| crystal | symmetry | theory | remark | result |
|---|---|---|---|---|
| Y2Au3Zn9 intermetallic | Cmcm | DFT (r2SCAN) | - | N(EF) including spin-orbit coupling 0.41 per eV per atom |
| ThCoBN | P4/nmm | DFT (r2SCAN) | - | N(EF) including spin-orbit coupling 0.36 per eV per atom |
| vanadium nickel antimonide (VNiSb2) | Pnma | DFT (r2SCAN) | - | N(EF) including spin-orbit coupling 0.43 per eV per atom |
| HfZrNi4In2 intermetallic | P-6m2 | DFT (r2SCAN) | - | N(EF) including spin-orbit coupling 0.61 per eV per atom |
| TaPd7 intermetallic | I4/mmm | DFT (r2SCAN) | - | N(EF) including spin-orbit coupling 0.34 per eV per atom |
| Sc5Sb4S | I4/mmm | DFT (r2SCAN) | - | N(EF) including spin-orbit coupling 0.27 per eV per atom |
| La6CoIr2 | P21/c | DFT (r2SCAN) | - | N(EF) including spin-orbit coupling 1.02 per eV per atom; spin-orbit-corrected cohesive energy E_coh 4.92 eV per atom |
| copper titanium tin sulfide (CuTiSn2S5) | Cmc2_1 | r2SCAN+rVV10 | - | N(EF) including spin-orbit coupling 0.15 per eV per atom |
| Hf3ZnAl3 intermetallic | C2/m | DFT (r2SCAN) | - | N(EF) including spin-orbit coupling 0.46 per eV per atom; spin-orbit-corrected cohesive energy E_coh 4.72 eV per atom |
| AgAu6 | P4/mmm | DFT (r2SCAN) | - | N(EF) including spin-orbit coupling 0.24 per eV per atom |
| WPt3 | I4/mmm | DFT (r2SCAN) | - | N(EF) including spin-orbit coupling 0.68 per eV per atom; spin-orbit-corrected cohesive energy E_coh 5.98 eV per atom |
| ordered Hf0.5Zr0.5P | P-3m1 | DFT (r2SCAN) | - | N(EF) including spin-orbit coupling 0.29 per eV per atom; spin-orbit-corrected cohesive energy E_coh 6.09 eV per atom |
| W2Ru5Ir | Amm2 | DFT (r2SCAN) | - | N(EF) including spin-orbit coupling 0.74 per eV per atom; spin-orbit-corrected cohesive energy E_coh 6.65 eV per atom |
| titanium bismuth antimonide (Ti2BiSb) | Pbcm | DFT (r2SCAN) | - | N(EF) including spin-orbit coupling 0.66 per eV per atom |
| Rb5Np2O8(O2)2 | C2/m | DFT (r2SCAN) | - | N(EF) including spin-orbit coupling 0.34 per eV per atom |
| HfNiRhGa | F-43m | DFT (r2SCAN) | - | N(EF) including spin-orbit coupling 0.39 per eV per atom |
| WMnFe intermetallic | R-3m | DFT (r2SCAN) | - | N(EF) including spin-orbit coupling 0.79 per eV per atom; spin-orbit-corrected cohesive energy E_coh 5.00 eV per atom |
| Y2Cd3Pb3 intermetallic | Pmmm | DFT (r2SCAN) | - | N(EF) including spin-orbit coupling 0.43 per eV per atom |
| La6SbAs3Se2 | C2/m | r2SCAN+rVV10 | - | N(EF) including spin-orbit coupling 0.32 per eV per atom |
| cesium nickel uranium selenide (CsNiUSe3) | Cmcm | r2SCAN+rVV10 | - | N(EF) including spin-orbit coupling 0.37 per eV per atom |
| filled skutterudite SrFe4Sb12 | - | DFT (r2SCAN) | - | N(EF) including spin-orbit coupling 0.28 per eV per atom |
| Ti2CrPt2CuAl2 | P-4m2 | DFT (r2SCAN) | - | N(EF) including spin-orbit coupling 0.35 per eV per atom; spin-orbit-corrected cohesive energy E_coh 4.97 eV per atom |
| Sr3Ag2Bi3 | Cmcm | r2SCAN+rVV10 | - | N(EF) including spin-orbit coupling 0.30 per eV per atom |
| barium terbium rhenium oxide (Ba2TbReO6) | Fm-3m | DFT (r2SCAN) | 4f levels left out | N(EF) including spin-orbit coupling 0.29 per eV per atom |